Computed values

Compound & Space group & Functional & Result \\
\hline
monoclinic FeF3 & #5 & r²SCAN+U & unit cell volume (Z = 10) 499.6 Å³ \\
Mg4SiGe3N8 & P1 & PET-MAD-S 1.6 (machine-learned potential) & unit cell volume (16 atoms) 183.4 Å³ \\
rhombohedral SrNiGe2 & #166 & PBEsol & unit cell volume (hexagonal axes) 236.7 Å³; number of formula units Z 3 \\
monoclinic LaY5Se6 & #12 & r²SCAN & unit cell volume 590.9 Å³; number of formula units Z 2; volume per atom 24.62 Å³ \\